Simulation summary

Calculations on Bi2FeGaO6 in Cm, No. 8 with r2SCAN+U yield a distance to the next valence band of its spin of 0.00 eV.
Calculations on ZnAlGaSe2Te2 in C2, No. 5 with PBEsol yield a volume of 26.8 Å³ per atom.
Calculations on V5Se4 in C2/m, No. 12 with r2SCAN yield a density of 5.73 g/cm³, an energy above competing phases of 63 meV/atom, a cohesive energy of 4.60 eV/atom and a states at Fermi level of 0.02 per eV per atom.
Calculations on LiSiBO4 in I-4, No. 82 with HSE06, of the electrons alone, at long wavelengths yield a birefringence of 0.009 and a refractive index of 1.600.
With r2SCAN+SOC, we obtain for alpha-NaSbS2 a undoped Seebeck coefficient (900 K) of -101 μV/K.
With HSE06, we obtain for fluorine on the sulfur site in CsSCN in Pnma, No. 62 a transition level above valence band (+1/-1) of 1.64 eV and a transition level below conduction band (+1/-1) of 3.81 eV.
Calculations on SrAs in P-6m2, No. 187 with HSE06 yield a computed least direct gap of 1.40 eV and a computed band gap with spin-orbit coupling of 0.43 eV.
Calculations on Cs2InRhTe2Se2 in R-3m, No. 166 with r2SCAN+rVV10 yield a magnetic moment of 0.00 μB per atom.
With r2SCAN, we obtain for NiAuSb2 in P-3m1, No. 164 an absorption of a small sphere in water (400 to 700 nm) of 13 μm²/μm³ and an absorption of a small sphere in water (700 to 1350 nm) of 3.4 μm²/μm³.
With r2SCAN, we obtain for LiCu2Si3P3S3 (10-10) in P31m, No. 157 a surface ionization energy of 5.23 eV.
Calculations on Ru2AuAl3 in Cmmm, No. 65 with PBEsol yield a density of states within about 0.2 eV of the Fermi level of 0.211 states/eV per atom, a shear modulus (Hill average) of 108.6 GPa, a Young's modulus (Hill average) of 275.4 GPa, a Drude plasma energy (mean over directions) of 4.135 eV, a resistivity times mean free path, ρλ (mean over directions) of 22.27 10⁻¹⁶ Ω m² and a Poisson's ratio (Hill average) of 0.268.
With r2SCAN, we obtain for La2Mg4RhPt in Amm2 a shear modulus of 24.3 GPa, a Young's modulus of 64.2 GPa, a Poisson ratio of 0.32, a density of 6.01 g/cm³, a hydrostatic bulk modulus of 60.3 GPa and a universal anisotropy index of 2.2.
Calculations on W2IrAl2 (105) in I4/mmm, No. 139 with r2SCAN yield a work function of 5.07 eV.
Calculations on Co8NiPd in Pmmm, No. 47 (1 + 1 superlattice) with PBEsol yield a formation energy of 0.04 eV per atom.
Calculations on the monolayer HfSe2/NiTe2 interface with r2SCAN+rVV10 yield a unrelaxed work of separation of 0.296 J/m², a spacing of 3.344 Å, a work function of the contact of 4.648 eV and a change of vacuum level on adding the sheet of 0.351 eV.
With r2SCAN, we obtain for Y2Rh5Zn5 in Pmmm, No. 47 a permittivity at 633 nm (ε1) of -9.3 and a permittivity at 633 nm (ε2) of 19.
With DD-RSH-CAM, we obtain for a vacancy on the oxygen sublattice in SrGa2Ge2O8 in P21/c, No. 14 (site 4e at 0.02 0.08 0.31) (remark: further charges may be stable) a transition level above valence band (+2/0) of 4.14 eV and a transition level below conduction band (+2/0) of 3.46 eV.
Calculations on CuPtPS2 in Cmc21, No. 36 with r2SCAN shifted to the HSE06 gap yield a computed onset above band gap of 0.57 eV, an onset of direct absorption at 10 per μm of 1.50 eV, a direct absorption at 589 nm of 29 per μm and an efficiency of an ideal solar cell 0.5 μm thick by direct absorption of 14.1 %.
Calculations on KY(NH2)4 in C2/c, No. 15 with r2SCAN+SOC yield a valence spin splitting of 0.00 meV, a valence spin splitting coefficient α of 0.00 eV Å, a conduction spin splitting of 0.00 meV and a conduction spin splitting coefficient α of 0.00 eV Å.
With the study of a defect in DD-RSH-CAM (with r2SCAN's lattice and size correction), we obtain for a native oxygen interstitial in Ba3SrNb2O9 in P63/m, No. 176 a defect's acceptor level by DD-RSH-CAM, above the valence-band top of 3.47 eV and a defect's deepest level by DD-RSH-CAM, from the nearer band edge of 3.45 eV.
Calculations on Mg3Pd12Ag in P4/mmm, No. 123 with r2SCAN yield a computed band gap of 0.00 eV.
With TM, we obtain for weberite-type Gd3NbO7 in C2221, No. 20 (+3% shear strain between [010] and [100]) a magnetic moment of 1.91 μB per atom.
Calculations on 1T-PtTe2 (-2.4% biaxial strain in the (0001) plane) with HSE06 yield a lowest optical phonon at the zone centre (negative if imaginary) of 133.1 cm⁻¹.
With r2SCAN, we obtain for ScAu5 in Cmmm, No. 65 a nearest neighbours (Au–Au) of 2.86 Å and a nearest neighbours (Sc–Au) of 2.88 Å.